First-principles data

## anorthite (CaAl2Si2O8) (P-1), F on O's site, site 2i at 0.01 0.07 0.33, in the growth that favours it most
r²SCAN with HSE06 band edges results
formation energy with Fermi level at valence band top (charge +1): -2.91 eV
formation energy with Fermi level at valence band top (charge 0): 2.64 eV
formation energy with Fermi level at valence band top (charge -1): 6.58 eV